Calculated properties

Compound, Symmetry, Theory, Result
Mg2GaN, P63/mmc, r²SCAN+rVV10, cell volume (Z = 2) 122.7 Å³; volume per atom 15.34 Å³
orthorhombic Y6Au4AlGa, No. 47, r²SCAN+D3(BJ)-ATM, volume of the conventional unit cell 274.1 Å³; number of atoms in the cell 12
cubic Pt2B, No. 225, r2SCAN, volume of the conventional unit cell 155.0 Å³; number of formula units Z 4
hexagonal YPtPdIn, No. 186, PBEsol, unit cell volume 157.5 Å³; number of atoms in the cell 8
AgIn2AsS2, I-4m2, PBEsol+D3, unit cell volume 300.9 Å³; number of atoms in the cell 12
rock-salt CaS, -, HSE06, volume of the conventional unit cell (8 atoms) 184.8 Å³
tetragonal LiGe, No. 88, r²SCAN+rVV10, cell volume 540.5 Å³; number of formula units Z 16; volume per atom 16.89 Å³
orthorhombic Er6Co2Ga, No. 71, PBE, conventional cell volume 841.3 Å³; number of formula units Z 4; volume per atom 23.37 Å³
triclinic Y5ScAsS5, No. 1, r2SCAN, unit-cell volume 253.8 Å³; number of atoms in the cell 12; volume per atom 21.15 Å³
D023 ZrAl3, I4/mmm, revPBE, unit cell volume 283.5 Å³; number of formula units Z 4
Co2FeAl, Fm-3m, SevenNet-l3i5 (machine-learned potential), unit cell volume 185.6 Å³; number of formula units Z 4
tetragonal CuGa2Se4, No. 121, r2SCAN, unit-cell volume 327.0 Å³; number of formula units Z 2
orthorhombic RbHfF5, No. 64, r2SCAN, unit cell volume (56 atoms) 835.5 Å³; volume per atom 14.92 Å³
VCoSi, F-43m, PBE, conventional cell volume (Z = 4) 159.0 Å³
D024 HfPd3, No. 194, LDA, volume of the unit cell 241.1 Å³; number of atoms in the cell 16
hexagonal Ti3Sn2B4, No. 187, PBE, unit cell volume (9 atoms) 115.9 Å³; volume per atom 12.88 Å³
SrLaZnGa, F-43m, r2SCAN, unit cell volume (Z = 4) 445.1 Å³
tetragonal SrMg2As2, No. 139, r2SCAN, volume of the conventional unit cell 244.2 Å³; number of formula units Z 2
rhombohedral AgCoO2, No. 166, WC, unit cell volume (hexagonal axes) 125.5 Å³; number of formula units Z 3; volume per atom 10.46 Å³
tetragonal ThCu2Si2, No. 139, PET-MAD-S 1.6 (machine-learned potential), unit-cell volume (Z = 2) 163.7 Å³; volume per atom 16.37 Å³
scheelite-type AgReO4, -, SevenNet-l3i5 (machine-learned potential), conventional cell volume 363.6 Å³; number of atoms in the cell 24
MoAl2, P6422, MACE-MPA-0 (machine-learned potential), unit cell volume 137.7 Å³; number of formula units Z 3
monoclinic KNa2Cu2AgP2, No. 12, r²SCANh, unit cell volume 331.4 Å³; number of formula units Z 2; volume per atom 20.71 Å³
tetragonal NiRh2Zn3, No. 123, WC, unit-cell volume (Z = 1) 75.88 Å³